First-principles data

r2SCAN shifted to the HSE06 gap predicts that Li3CaVN3 (R-3, rhombohedral) has an ordinary refractive index at 589 nm of 2.45 and a RI at 589 nm (along c) of 2.40.
DFT (r2SCAN) predicts that HfNiAl (P-62m) has a shear modulus of 79 GPa and a Young modulus of 203 GPa.